Calculated properties

orthorhombic Ca2Ga4Mg3 (space group Cmce)
functional: r²SCAN
unscreened plasma energy of free electrons: 3.63 eV
least unscreened plasma energy over polarisations: 2.65 eV
lowest plasmon: 12.37 eV
plasmonic quality −ε1/ε2 at 633 nm: 0.56
sunlight absorbed by an opaque piece: 31 %
daylight through a 10 nm film: 21 %

trigonal AlBP2 (space group P3m1), pressure: 5 GPa
functional: PBEsol+D3(BJ)
volume: 14.8 Å³/atom

orthorhombic AgBaIn3 (space group Cmcm)
functional: r²SCAN
states at the Fermi level per eV per atom of its element (Ba 5d): 0.52
states at the Fermi level per eV per atom of its element (Ag 4d): 0.052
states at the Fermi level per eV per atom of its element (In 5s): 0.060
states at the Fermi level per eV per atom of its element (In 5p): 0.41

tetragonal Cu5SbSi (space group P4/mmm)
functional: r²SCAN
plasma frequency: 6.71 eV
rms Fermi velocity: 10.4 ×10⁵ m/s
resistivity times mean free path: 11.5 ×10⁻¹⁶ Ω m²
lowest plasma frequency: 5.01 eV
highest plasma frequency: 7.42 eV
resistivity times mean free path along best axis: 9.50 ×10⁻¹⁶ Ω m²

CaPtAgGa2 (space group P4/nmm)
functional: r²SCAN
plasma frequency: 5.40 eV
rms Fermi velocity: 6.78 ×10⁵ m/s
resistivity times mean free path: 11.9 ×10⁻¹⁶ Ω m²
lowest plasma frequency: 4.25 eV
highest plasma frequency: 5.90 eV
resistivity times mean free path along best axis: 9.91 ×10⁻¹⁶ Ω m²

tetragonal SiW (space group P4/nmm)
functional: LDA
lowest optical phonon at the zone centre (negative if imaginary): 171.5 cm⁻¹

n-butane (C4H10)
functional: HSE06+D3
shortest distance from H to its first shell of neighbours: 1.091 Å
longest distance from H to its first shell of neighbours: 1.096 Å

tetragonal CsF5Sn (space group P4/mmm)
functional: r2SCAN shifted to the HSE06 gap
onset of direct absorption at 1 per μm: 7.67 eV
theoretical onset above band gap: 0.59 eV
onset of direct absorption at 10 per μm: 8.11 eV
direct absorption at 589 nm: 0.00 per μm
efficiency of an ideal solar cell 0.5 μm thick by direct absorption: 0.0 %

monoclinic CePu2Rb3S6 (space group C2/m)
functional: r2SCAN+rVV10
nearest neighbours (Pu–S): 2.82 Å
nearest neighbours (Ce–S): 2.87 Å
nearest neighbours (Rb–S): 3.31 Å

tetragonal Bi2LaZn (space group I4/mmm)
functional: r2SCAN+rVV10
states at the Fermi level per eV per atom of its element (La 5d): 0.46
states at the Fermi level per eV per atom of its element (La 4f): 0.16
states at the Fermi level per eV per atom of its element (Zn 3d): 0.004
states at the Fermi level per eV per atom of its element (Bi 6s): 0.030
states at the Fermi level per eV per atom of its element (Bi 6p): 0.28

tetragonal Al4Ni3Pt(1 0 0) (space group I4/mmm), film thickness 4.1 Å
functional: HSE06
density of states within about 0.2 eV of the Fermi level: 0.440 states/eV per atom

orthorhombic Ag3Cl3F (space group Cmcm)
functional: r2SCAN+rVV10
spin polarisation of current: -19 %